{"formula": "B3 BeTe(100)/cubic GaAs(100) heterojunction, fit 2", "xc": "r2SCAN+rVV10 with HSE06 band edges", "valence offset (film less substrate) [eV]": -0.01}
{"formula": "rhombohedral Ba₂NF(011̄2)/rhombohedral Al₂O₃(0001) heterojunction, fit 2", "xc": "r2SCAN+rVV10 with HSE06 band edges", "valence offset (film less substrate) [eV]": 4.40, "conduction offset (film less substrate) [eV]": -1.96}
{"formula": "cubic ZnSe(110)/orthorhombic Bi₂MoO₆(100) heterojunction", "xc": "r2SCAN+rVV10 with HSE06 band edges", "valence offset (film less substrate) [eV]": 2.36, "conduction offset (film less substrate) [eV]": 1.66}
{"formula": "orthorhombic SrZnO₂(001)/tetragonal CuInSe₂(101) heterojunction", "xc": "r2SCAN+rVV10 with HSE06 band edges", "valence offset (film less substrate) [eV]": -1.75, "conduction offset (film less substrate) [eV]": 1.36}
{"formula": "R-3m Bi2Se3(0001) on I-4 InPS4(100)", "xc": "r2SCAN+rVV10 with HSE06 band edges", "valence offset (film less substrate) [eV]": 1.52}
{"formula": "α-B₆O(011̄2)/orthorhombic Ca₃VN₃(100) heterojunction", "xc": "r2SCAN+rVV10 with HSE06 band edges", "valence offset (film less substrate) [eV]": -0.686, "conduction offset (film less substrate) [eV]": 0.210}
{"formula": "rhombohedral GeSb₂Te₄(0001)/hexagonal MoTe₂(0001) heterojunction", "xc": "r2SCAN+rVV10 with HSE06 band edges", "valence offset (film less substrate) [eV]": 0.70}
{"formula": "cubic InSb(110)/rhombohedral Ga₃PO₇(112̄0) heterojunction", "xc": "r2SCAN+rVV10 with HSE06 band edges", "valence offset (film less substrate) [eV]": 3.13, "conduction offset (film less substrate) [eV]": -2.25}
{"formula": "hexagonal ZnO(0001)A/hexagonal InGaO₃(0001) heterojunction", "xc": "r2SCAN+rVV10 with HSE06 band edges", "valence offset (film less substrate) [eV]": 0.672, "conduction offset (film less substrate) [eV]": -0.104}
{"formula": "P42/mnm TiO2(100) on Pnma Ca2Si(100)", "xc": "r2SCAN+rVV10 with HSE06 band edges", "valence offset (film less substrate) [eV]": -3.08, "conduction offset (film less substrate) [eV]": -0.381}
{"formula": "rhombohedral KNdS₂(101̄4)/polar orthorhombic ZrO₂(110) heterojunction", "xc": "r2SCAN+rVV10 with HSE06 band edges", "remark": "4f levels left out", "valence offset (film less substrate) [eV]": 1.94, "conduction offset (film less substrate) [eV]": -0.49}
{"formula": "cubic SrF₂(111)/ferroelectric orthorhombic HfO₂(100) heterojunction", "xc": "r2SCAN+rVV10 with HSE06 band edges", "valence offset (film less substrate) [eV]": -2.32, "conduction offset (film less substrate) [eV]": 0.713}
{"formula": "wurtzite-derived Mg₂PN₃(100)/tetragonal BaWO₄(101) heterojunction", "xc": "r2SCAN+rVV10 with HSE06 band edges", "valence offset (film less substrate) [eV]": 3.89, "conduction offset (film less substrate) [eV]": 2.82}
{"formula": "tetragonal La₂Pd₂O₅(100)/orthorhombic AlInN₂(110) [wurtzite (10-10)] heterojunction", "xc": "r2SCAN+rVV10 with HSE06 band edges", "valence offset (film less substrate) [eV]": -0.42, "conduction offset (film less substrate) [eV]": -0.08}
{"formula": "tetragonal AlInAs₂(112) [zincblende (110)]/monoclinic Ba₂ZnO₃(001) heterojunction, fit 3", "xc": "r2SCAN+rVV10 with HSE06 band edges", "valence offset (film less substrate) [eV]": 1.97, "conduction offset (film less substrate) [eV]": -1.10}
{"formula": "I41/amd YPO4(100) on P-3m1 TiS2(0001)", "xc": "r2SCAN+rVV10 with HSE06 band edges", "valence offset (film less substrate) [eV]": -2.45, "conduction offset (film less substrate) [eV]": 4.81}
{"formula": "cubic CaO(100)/rhombohedral CaPtF₆(123̄2) heterojunction", "xc": "r2SCAN+rVV10 with HSE06 band edges", "valence offset (film less substrate) [eV]": 2.54, "conduction offset (film less substrate) [eV]": 3.20}
{"formula": "I-42d ZnSnP2(100) on I-42d ZnSnAs2(100), fit 2", "xc": "HSE06", "remark": "not checked against measurements", "valence offset (film less substrate) [eV]": -0.39, "conduction offset (film less substrate) [eV]": 0.67}
{"formula": "cubic SrTe(100)/B3 AlSb(110) heterojunction", "xc": "r2SCAN+rVV10 with HSE06 band edges", "valence offset (film less substrate) [eV]": -0.59, "conduction offset (film less substrate) [eV]": 0.05}
{"formula": "Fm-3m PbS(110) on Fd-3m La2Zr2O7(110)", "xc": "r2SCAN+rVV10 with HSE06 band edges", "valence offset (film less substrate) [eV]": 2.22, "conduction offset (film less substrate) [eV]": -2.89}
{"formula": "cubic Ge(111)/cubic Si(111) heterojunction", "measured": "the interface of Si with Ge: valence band offset 0.81 eV (Ge's edge is the higher, strained Ge on (001) Si), conduction band offset 0.05 eV (in size, (001) face, Ge deposited by CVD on (001) Si, probably not pseudomorphic, reverse-bias capacitance)", "xc": "r2SCAN+rVV10 with HSE06 band edges", "remark": "not checked against measurements", "valence offset (film less substrate) [eV]": 0.86, "conduction offset (film less substrate) [eV]": 0.42}
{"formula": "cubic SrO(100)/hexagonal AlN(101̄0) heterojunction, fit 2", "xc": "r2SCAN+rVV10 with HSE06 band edges", "valence offset (film less substrate) [eV]": -0.708, "conduction offset (film less substrate) [eV]": -1.58}
{"formula": "tetragonal Cu₂ZnGeS₄(110)/monoclinic As₂Te₃(001) heterojunction", "xc": "r2SCAN+rVV10 with HSE06 band edges", "valence offset (film less substrate) [eV]": -0.73, "conduction offset (film less substrate) [eV]": 0.27}
{"formula": "tetragonal AgInS₂(101)/hexagonal NaO(101̄0) heterojunction", "xc": "r2SCAN+rVV10 with HSE06 band edges", "valence offset (film less substrate) [eV]": 0.73, "conduction offset (film less substrate) [eV]": -1.80}